Computed values

r²SCAN predicts that MoTaHf [Amm2] has a conventional cell volume (24 atoms) of 451.7 Å³ and a volume per atom of 18.82 Å³.
GFN1-xTB (tight binding) gives Al$_2$PAs [P4/mmm] a conventional cell volume of 66.98 Å³ and a number of formula units Z of 1.
GGA-PBEsol gives V$_2$Nb$_3$TaC$_6$ [C2/m] a conventional cell volume of 247.3 Å³ and a number of formula units Z of 2.
HSE06 predicts that Zn$_2$MgCaSe$_4$ [Amm2] has a conventional cell volume (Z = 2) of 449.7 Å³.
r²SCAN predicts that Ta$_3$VSi$_4$ [Pmmm] has a conventional cell volume (8 atoms) of 120.0 Å³.
r2SCAN+rVV10 gives TaCrScO$_7$ [P1] a conventional cell volume of 306.6 Å³ and a number of formula units Z of 2.
TM gives SrZrSbAsO8 [Cm, no. 8] a conventional cell volume of 361.6 Å³ and a number of atoms in the cell of 24.
r²SCAN gives CsAlO2 [Fd-3m] a conventional cell volume of 536.7 Å³ and a number of atoms in the cell of 32.